1. KBiMnCl6 (space group P-31c): HSE maximum absolute local magnetic moment on Mn (atomic-sphere integration) 4.51 μB
2. MnSnWO6 (space group P-31c): HSE maximum absolute local magnetic moment on Mn (atomic-sphere integration) 4.35 μB
3. Hg3MnS2F6 (space group P-3m1): HSE maximum absolute local magnetic moment on Mn (atomic-sphere integration) 2.54 μB
4. SrCaMnTiO6 (space group Pma2): HSE maximum absolute local magnetic moment on Mn (atomic-sphere integration) 2.56 μB
5. SnMoO2 (space group P2/c): HSE maximum absolute local magnetic moment on Mo (atomic-sphere integration) 1.69 μB
6. RaCo2CmO5 (space group P4/mmm): HSE max abs(mCm) within atomic spheres 6.51 μB, maximum absolute local magnetic moment on Co (atomic-sphere integration) 2.27 μB
7. Mn2VBr6 (space group C2/m): HSE maximum absolute local magnetic moment on Mn (atomic-sphere integration) 4.55 μB, maximum absolute local magnetic moment on V (atomic-sphere integration) 2.59 μB
8. RbBiVI6 (space group P312): HSE maximum absolute local magnetic moment on V (atomic-sphere integration) 2.70 μB